triclinic V₆O₁₁ (P1̄); r2SCAN+U; elastic constant C24 -5.9 GPa; elastic constant C25 -5.1 GPa; elastic constant C26 13.2 GPa; elastic constant C34 20.7 GPa; elastic constant C35 -10.3 GPa; elastic constant C36 -13.0 GPa
monoclinic Rh₂Zn₆Ga (C2/m); r2SCAN meta-GGA; elastic constant C44 81.4 GPa; elastic constant C55 78.1 GPa; elastic constant C66 51.4 GPa; elastic constant C15 -0.9 GPa; elastic constant C25 -1.9 GPa; elastic constant C35 -5.3 GPa
tetragonal SrCoRhP₂ (I4̄m2); r2SCAN meta-GGA; elastic constant C11 185 GPa; elastic constant C12 42.4 GPa; elastic constant C13 57.2 GPa; elastic constant C33 104 GPa; elastic constant C44 33.7 GPa; elastic constant C66 57.2 GPa
claudetite (diarsenic trioxide); r2SCAN+rVV10; elastic constant C46 -0.8 GPa
monoclinic Cs₂Cu(SeO₄)₂·4H₂O (P2₁/c); r2SCAN meta-GGA; elastic constant C44 11.5 GPa; elastic constant C55 12.4 GPa; elastic constant C66 8.5 GPa; elastic constant C15 1.2 GPa; elastic constant C25 -4.8 GPa; elastic constant C35 -7.9 GPa
monoclinic La₂Co₂Al (C2/c); r2SCAN meta-GGA; elastic constant C44 20.6 GPa; elastic constant C55 14.4 GPa; elastic constant C66 25.4 GPa; elastic constant C15 -3.5 GPa; elastic constant C25 -4.7 GPa; elastic constant C35 -12.9 GPa
orthorhombic Ba₃In₂P₄ (Pnnm); r2SCAN+rVV10; elastic constant C11 46.2 GPa; elastic constant C12 31.6 GPa; elastic constant C13 28.8 GPa; elastic constant C22 90.4 GPa; elastic constant C23 34.7 GPa; elastic constant C33 91.8 GPa
rhombohedral NdMg₂Ni₉ (R3̄m); r2SCAN meta-GGA; elastic constant C11 233 GPa; elastic constant C12 106 GPa; elastic constant C13 86.9 GPa; elastic constant C33 271 GPa; elastic constant C44 67.0 GPa; elastic constant C14 10.8 GPa